Simulation summary

Crystal & Symmetry & Functional & Unit-cell volume (Z = 4) [Å³] \\
\hline
BNi$_{2}$O$_{6}$Ta & Pnma & r²SCAN+U & 392.0 \\